Simulation summary

| compound | symmetry | theory | result |
|---|---|---|---|
| Ba3AgNb2O9 | C2/m | r2SCAN meta-GGA | maximum spin moment within an atomic sphere 0.47 Bohr magnetons |
| TlCuPu2S4 | Cmcm | r2SCAN meta-GGA | maximum spin moment within an atomic sphere 4.71 Bohr magnetons |
| AgNiS2 | R-3m | r2SCAN meta-GGA | maximum spin moment within an atomic sphere 0.78 Bohr magnetons |
| La6Zr8F47 | C2 | r2SCAN meta-GGA | maximum spin moment within an atomic sphere 0.24 Bohr magnetons; average spin splitting within 1 eV below the valence band maximum 0.001 eV; average spin splitting within 1 eV above the conduction band minimum 0.003 eV; max. current spin polarization P_max 65 %; min E(other magnetic orders) − min E(altermagnetic orders) -0.4 meV per magnetic atom |
| Li3PuSe3 | R-3 | r2SCAN meta-GGA | maximum spin moment within an atomic sphere 4.82 Bohr magnetons |
| MnHfSe3 | Ama2 | r²SCAN+rVV10 | maximum spin moment within an atomic sphere 4.23 Bohr magnetons; min E(other magnetic orders) − min E(altermagnetic orders) -4.4 meV per magnetic atom |
| SrCuW2O8 | P-1 | r²SCAN+U | maximum spin moment within an atomic sphere 0.70 Bohr magnetons |
| Gd5O4(SeO3)2Br3 | C2/m | r2SCAN meta-GGA | maximum spin moment within an atomic sphere 6.87 Bohr magnetons |